Simulation summary

1. orthorhombic zinc chromate(VI) (Cmcm, #63): HSE06, on the structure from r2SCAN electronic permittivity in HSE06 4.02